Formula; Symmetry; measured; Method; Formation energy [eV per atom]
Ni₄Ti₃As₄; I4̄2m; -; r²SCAN; -0.77
Ga₂MnNa₂O₆; C2/m; -; r²SCAN+U; -2.07
Tc₂YSi₂; I4/mmm; -; r²SCAN+rVV10; -0.66
KNpVBr6; P-31c; -; r²SCAN+U; -1.70
LaPd4Ga2; P42/mnm; -; r²SCAN; -0.78
CaBe2N2; P21/c; -; HSEsol; -1.20
Pt8AgAu; P2/m; -; r²SCAN+SOC; 0.00
r-boron nitride; R3m; formation enthalpy = -247.6 kJ/mol (r-BN (rhombohedral), 298 K, derived from measured w-BN to r-BN transformation enthalpy, transformation enthalpy calorimetry); r²SCAN+rVV10; -1.41